{"formula": "CsCoCl3", "sg": "Pm-3m", "case": "element: Co", "xc": "PBEsol+U+V (U and V by linear response)", "largest magnetic moment on any atom calculated with PBEsol+U+V [Bohr magnetons]": 2.69}
{"formula": "BaLa2Be3Si3", "sg": "P-6m2", "xc": "r²SCAN+rVV10", "E_form [eV atom⁻¹]": -0.5}
{"formula": "Ba2BC2N2(CN)", "sg": "P2_1/m", "xc": "r2SCAN", "E_form [eV atom⁻¹]": -0.5}
{"formula": "CaAuAs", "sg": "P63/mmc", "xc": "r2SCAN", "magnetic moment [μ_B/atom]": 0.0}